Q: What does DFT (r2SCAN) give for HoCoNi2Be2 (Cmmm, orthorhombic) (partner: Mg(0001))?
A: The r²SCAN adhesion energy per unit area on magnesium (0001) is 2.21 J/m² and the wetting ratio with the magnesium (0001) surface calculated using the r²SCAN meta-GGA is 1.81.